| Formula | Symmetry | Method | Result |
|---|---|---|---|
| Hf2GeN | No. 194 | r2SCAN, harmonic | band-edge frequency ratio f_upper/f_lower of the first phononic bandgap calculated with r2SCAN (1 if no gap exists) 1.21; zero-point energy (r2SCAN) 42.2 meV/atom; r²SCAN-calculated S_vib at 298 K 120.0 J/(mol K) |
| L12 NbRu3 | - | r2SCAN meta-GGA | heat capacity Cv at 50 K 27.2 J/(mol K); heat capacity Cv at 100 K 67.2 J/(mol K); heat capacity Cv at 200 K 89.6 J/(mol K); heat capacity Cv at 298 K 95.2 J/(mol K); heat capacity Cv at 600 K 98.4 J/(mol K); heat capacity Cv at 1000 K 99.2 J/(mol K) |